Calculated properties

According to r²SCAN+rVV10, monoclinic Hg<sub>3</sub>PaS<sub>2</sub>Cl<sub>6</sub> (C2/m) has a local magnetic moment on Pa of 0.83 Bohr magnetons. According to derived from diffusion Monte Carlo on cohesion (with LDA's fixed nodes) and from the RPA on formation and cohesion (on r²SCAN's orbitals), α-BeSO<sub>4</sub> has a RPA underbinding in the cohesive energy of 0.27 eV atom⁻¹. At the HSE12s level, tetragonal PdCu<sub>2</sub>Ag (P4/mmm) shows a DOS within ~0.2 eV of E<sub>F</sub> of 0.211 states/eV per atom, an average Fermi velocity of 10.56 10⁵ m/s, a shear modulus (VRH average) of 37.11 GPa, a Hill-averaged Young's modulus of 100.8 GPa, a C11 of 170.6 GPa and a C12 of 78.24 GPa. According to r2SCAN meta-GGA, the (101) surface plane of tetragonal SrAu<sub>2</sub>ZnSn (I-4m2) (a half-occupied layer of Sr termination above Sn) has an E<sub>vac</sub> − E<sub>F</sub> of 3.05 eV. According to r²SCAN+rVV10, orthorhombic BaAuAs<sub>2</sub> (Cmcm) has a C44 of 24.1 GPa, a C55 of 23.3 GPa and a C66 of 32.1 GPa. At the r²SCAN+rVV10 level, BaLu2Se4 (Pnma) shows a C11 of 101 GPa, a C12 of 31.8 GPa, a C13 of 38.2 GPa, a C22 of 109 GPa, a C23 of 43.8 GPa and a C33 of 107 GPa. At the r2SCAN meta-GGA level, tetragonal Y<sub>2</sub>Pt<sub>9</sub>Bi (P4/mmm) shows a wavelength of the reflectance dip of 540 nm and a reflectance at the dip of 53 %. According to r²SCAN+U, monoclinic Bi<sub>2</sub>CuMnO<sub>6</sub> (C2/m) has a net magnetization of 0.00 μ_B/atom. According to r²SCAN+U, monoclinic La<sub>2</sub>ZnNiO<sub>6</sub> (C2/m) has a La-site V<sub>zz</sub> of -7.41 ×10²¹ V/m², an asymmetry parameter of the electric field gradient at La of 0.84, a magnitude of the La quadrupole coupling constant of 36.9 MHz, a highest pure quadrupole resonance frequency of lanthanum of 7.32 MHz, a Zn-site V<sub>zz</sub> of 0.49 ×10²¹ V/m² and an asymmetry parameter of the electric field gradient at Zn of 0.66. According to r²SCAN with spin–orbit coupling, holes in orthorhombic ordered Mg<sub>0.5</sub>Zn<sub>0.5</sub>O (Pna2<sub>1</sub>) has a Seebeck coefficient (1e+18 cm⁻³ doping, 900 K) of 868 μV/K, a Seebeck coefficient (1e+19 cm⁻³ doping, 900 K) of 669 μV/K, a Seebeck coefficient (1e+20 cm⁻³ doping, 900 K) of 471 μV/K and a Seebeck coefficient (1e+21 cm⁻³ doping, 900 K) of 274 μV/K. According to TASK, rhombohedral Sb (R-3m) (+2.25% shear deformation between [1-100] and [0001]) has a DOS within ~0.2 eV of E<sub>F</sub> of 0.034 states/eV per atom. At the r2SCAN meta-GGA level, the neutral Tl self-interstitial (Tl<sub>i</sub>) in rhombohedral Na<sub>2</sub>AgTlF<sub>6</sub> (R3) (simulation box of 30 atoms) shows a computed maximum bandgap in the neighbourhood of the Fermi energy of 1.232 eV and a computed HOMO-LUMO energy gap ΔE<sub>HL</sub> of 0.000 eV. At the r²SCAN+rVV10 level, amorphous Al81Hf14Zr5 oxide (remark: a learned potential made the glass) shows a mass density of 4.412 g/cm³, a Young's modulus (Y) of 155.279 GPa, an average cation coordination number of 4.948, a mean bond length ⟨d⟩ of 1.887 Å and a ΔE<sub>form</sub> of -3.318 eV atom⁻¹. At the PBEsol+D3 level, triclinic In<sub>7</sub>N<sub>3</sub>Sb<sub>2</sub>As<sub>2</sub> (P1) (remark: doubtful: it includes the strain energy of another functional's geometry) shows a ΔE<sub>f</sub> of 0.03 eV atom⁻¹. At the HSE06 hybrid DFT level, the O self-interstitial (O<sub>i</sub>) in triclinic NdMoO<sub>4</sub>Br (P-1) (remark: further charges may be stable; 4f levels left out) shows a (0/2-) charge transition level above the VBM of 1.62 eV and a (0/2-) charge transition level below the CBM of 1.44 eV. According to r2SCAN meta-GGA, cubic Hf<sub>6</sub>Pd<sub>7</sub>Ga<sub>16</sub> (Fm-3m) has a C11 of 197 GPa, a C12 of 106 GPa and a C44 of 57.3 GPa. According to r2SCAN meta-GGA, monoclinic Sr<sub>2</sub>Au<sub>5</sub>Sn<sub>2</sub> (C2/m) has a N(E<sub>F</sub>) with SOC of 0.37 per eV per atom. According to r²SCAN+rVV10, amorphous Hf95Ge5 oxide (remark: a learned potential made the glass; this method failed its lab check; its conductivities tend to be low) has an Allen-Feldman thermal conductivity at 100 K of 0.407 W/(m K), an Allen-Feldman thermal conductivity at 150 K of 0.561 W/(m K), an Allen-Feldman thermal conductivity at 200 K of 0.680 W/(m K), an Allen-Feldman thermal conductivity at 250 K of 0.768 W/(m K), an Allen-Feldman thermal conductivity at 400 K of 0.911 W/(m K) and an Allen-Feldman thermal conductivity at 500 K of 0.956 W/(m K). According to evGW0@r²SCAN, BaZnOTe (P63mc) has a computed minimum direct energy gap of 3.491 eV. At the HSE06 hybrid DFT level, Ag2Ga2Se3S (C2) shows a net magnetization of 0.00 μ_B/atom. At the r²SCAN shifted to the HSE06 gap level, orthorhombic SrHfS<sub>3</sub> (Pmc2<sub>1</sub>) shows a long-wavelength index of refraction of 2.70, an ε<sub>∞</sub> of 7.28, a real part of the complex refractive index at 589 nm of 3.14, a double refraction at long wavelengths of 0.025, a 589 nm birefringence of 0.095 and an absorption threshold for vertical transitions at α = 1 μm⁻¹ of 2.23 eV. At the r2SCAN meta-GGA level, cubic SrTiF<sub>6</sub> (Fm-3m) (remark: has imaginary modes) shows an ε<sub>∞</sub> of 1.97, a vibrational part of the static dielectric constant of 3.55, a n of 1.40, a birefringence of 0.000, a normal-incidence reflectivity from ε<sub>∞</sub> of 0.028 and an electronic part of the polarisability (α<sub>el</sub>) of 9.21 Å³ per formula unit. According to r2SCAN meta-GGA, cubic Ta<sub>6</sub>IrSb (Pm-3) has a compression modulus of 223 GPa. At the r²SCAN+rVV10 shifted to the HSE06 gap level, triclinic Na<sub>2</sub>AgCeBr<sub>8</sub> (P-1) shows a n(589 nm) at 35° from c of 2.04, a real part of the refractive index at 589 nm with the electric field 37° off the b axis of 2.41 and a refractive index at 589 nm nearly parallel to a* of 3.03.